First-principles data

formula, symmetry, functional, result
ZnGeN₂, P2₁/c, PBE, unit-cell volume 199.6 Å³; number of atoms in the cell 16
InTiAlP3, P3m1, PET-OMat-S (machine-learned potential), cell volume (6 atoms) 137.8 Å³
RuSi, Pnma, PET-OMAD-S (machine-learned potential), unit cell volume (Z = 4) 105.8 Å³
BaSrMgSb2, Cmc21, MACE-MPA-0 (machine-learned potential), cell volume V 717.4 Å³; number of formula units Z 4
Ca₅TlGe₉O₂₄, P1, HSE06, unit-cell volume 919.6 Å³; number of formula units Z 2
YNiSe, Amm2, HSE06, cell volume (6 atoms) 107.4 Å³
Bi₃Na₂K, Pmmm, r2SCAN+rVV10, unit cell volume 181.0 Å³; number of formula units Z 1; volume per atom 30.16 Å³
BaSnB₂O₆, R3̄, r2SCAN, "unit-cell volume (hexagonal axes, Z = 3) 387.6 Å³"
Hg2Be3Se5, R3m, SevenNet-0 (machine-learned potential), unit cell volume (hexagonal axes) 668.4 Å³; number of atoms in the cell 30
Pb4SnTe4S, C2/m, MACE-MPA-0 (machine-learned potential), unit cell volume 663.1 Å³; number of formula units Z 2
ScAsTe, P4/nmm, HISS, conventional cell volume 131.9 Å³; number of formula units Z 2
CrRu₂Si, Fm3̄m, r2SCAN, volume of the conventional unit cell 203.2 Å³; number of atoms in the cell 16; volume per atom 12.70 Å³